Calculated properties

compound	symmetry	system	functional	remark	result
monoclinic K2Ag4S3	#12	Tb substituting for Ag, 4i site, fractional coordinates 0.48, 0, 0.87, growth regime where this defect forms most readily	r2SCAN with HSE06 band edges	further charges may be stable	formation energy with Fermi level at valence band top (charge +2) 1.28 eV; formation energy with Fermi level at valence band top (charge +1) 2.08 eV; formation energy with Fermi level at valence band top (charge 0) 2.93 eV
orthorhombic Al3Ca2Zn4	Cmce, orthorhombic	-	r2SCAN	-	field gradient Vzz (Ca) 1.10 ×10²¹ V/m²; field gradient's asymmetry (Ca) 0.12; quadrupole coupling size (Ca) 1.09 MHz; highest NQR line (Ca) 0.233 MHz